DFT results

- ZrTiZnIn (space group P4mm): PBEsol unit-cell volume 72.21 Å³, number of atoms in the cell 4, volume per atom 18.05 Å³
- In2TeSe (space group P-6m2): r²SCAN+D3(BJ) volume of the conventional unit cell 525.2 Å³, number of formula units Z 4
- MgHgSe2 (space group P3m1): AM05 volume of the conventional unit cell 111.5 Å³, number of formula units Z 1
- CdZn6S7 (space group R3m): r²SCAN volume of the unit cell (hexagonal axes, 42 atoms) 853.9 Å³, volume per atom 20.33 Å³
- KInO2 (space group R3m): PBEsol conventional cell volume (hexagonal axes) 174.5 Å³, number of formula units Z 3
- Ge5C (space group P3m1): PBEsol unit cell volume (Z = 1) 115.4 Å³, volume per atom 19.24 Å³
- LiYCr2O8 (space group I-4m2): r²SCAN unit cell volume (24 atoms) 304.8 Å³
- Ti8Ni2CuAg (space group I4/mmm): MACE-MPA-0 (machine-learned potential) unit-cell volume 373.2 Å³, number of formula units Z 2
- Zr2AgSi (space group Cmcm): r²SCAN cell volume (16 atoms) 305.6 Å³
- V3MoCu4Al4 (space group I4mm): PBEsol unit cell volume (Z = 2) 319.2 Å³, volume per atom 13.30 Å³
- PbSiCSn (space group P3m1): PBE unit cell volume 170.2 Å³, number of formula units Z 2, volume per atom 21.27 Å³
- Ba2LaLuPd4P4 (space group C2/m): MACE-MPA-0 (machine-learned potential) unit cell volume 530.5 Å³, number of formula units Z 2, volume per atom 22.10 Å³